DFT results

Crystal, Space group, System, Functional, Remark, Maximum zone-center phonon frequency (no LO-TO splitting) [cm-1]
δ′-NbN, P6₃/mmc, "+2% biaxial strain in the (0001) plane, other dimensions held", PBE, without LO-TO splitting, 613
ZrSnSe4, Cmc21, -, r2SCAN+rVV10, without LO-TO splitting, 301